## Nb2PTe2 [R-3m]
r2SCAN+rVV10 results
formation energy from the elements: -0.74 eV/atom

## cubic CaPbF₆ [No. 225]
PET-MAD-S 1.6 (machine-learned potential) results
formation energy from the elements: -2.92 eV/atom

## orthorhombic Na₂ZrF₆ [No. 31]
DFT-r2SCAN results
formation energy from the elements: -3.63 eV/atom

## orthorhombic TlCoCl₃ [No. 62]
DFT-HSE06 results
formation energy from the elements: -1.14 eV/atom

## trigonal Cu₂InGaO₄ [No. 164]
DFT-PBEsol results
formation energy from the elements: -1.25 eV/atom

## tetragonal RhPt₂Al₂ [No. 123]
DFT-r2SCAN results
formation energy from the elements: -0.98 eV/atom

## trigonal BaSn₂ [No. 164]
r2SCAN+rVV10 results
formation energy from the elements: -0.73 eV/atom

## tetragonal Cd₂HfF₈ [No. 121]
r2SCAN+rVV10 results
formation energy from the elements: -3.24 eV/atom

## orthorhombic CaSnAs [No. 62]
DFT-r2SCAN results
formation energy from the elements: -0.71 eV/atom

## orthorhombic FeCrF₇ [No. 74]
r2SCAN+U results
formation energy from the elements: -2.59 eV/atom

## trigonal Ba₃Fe₂RuO₉ [No. 164]
DFT-r2SCAN results
formation energy from the elements: -2.19 eV/atom

## tetragonal Pb₂HgSeTe₂ [No. 107]
DFT-PBE results
formation energy from the elements: -0.29 eV/atom

## trigonal PtP₂ [No. 164]
r2SCAN+rVV10 results
remark: doubtful: it includes the strain energy of another functional's geometry
formation energy from the elements: -0.20 eV/atom

## hexagonal LaB₂N₃ [No. 193]
DFT-r2SCAN results
formation energy from the elements: -1.46 eV/atom

## rock-salt SnTe
DFT-r2SCAN results
formation energy from the elements: -0.26 eV/atom
experiment: formation enthalpy -14.5 kcal/mol (298 K)

## rhombohedral Ga₂NAs [No. 160]
PBE+D3 results
remark: doubtful: it includes the strain energy of another functional's geometry
formation energy from the elements: -0.10 eV/atom

## scheelite-type BaMoO4 [I41/a]
revTPSS results
remark: doubtful: it includes the strain energy of another functional's geometry
formation energy from the elements: -2.50 eV/atom
experiment: formation enthalpy -373.8 kcal/mol (298 K)

## monoclinic Ba₃NiSb₆ [No. 12]
DFT-r2SCAN results
formation energy from the elements: -0.71 eV/atom

## orthorhombic Ti₃NiB₄ [No. 47]
DFT-r2SCAN results
formation energy from the elements: -0.92 eV/atom

## triclinic Lu₂Te₅O₁₃ [No. 2]
r2SCAN+D4 results
formation energy from the elements: -1.88 eV/atom

## monoclinic ordered Rb₁.₂₅K₀.₇₅O [No. 6]
DFT-r2SCAN results
formation energy from the elements: -1.09 eV/atom

## Sr4ZnTiOs2O12 [P-1]
r2SCAN+U results
formation energy from the elements: -2.55 eV/atom

## FeVO4 [P-421m]
PBE+U results
formation energy from the elements: -1.97 eV/atom
experiment: FeVO4 (P-1): formation enthalpy -277.72 kcal/mol (298 K)

## tetragonal SnF₂ [No. 107]
DFT-r2SCAN results
formation energy from the elements: -2.29 eV/atom
experiment: SnF2 (C2/c): formation enthalpy -648.5 kJ/mol (298.15 K)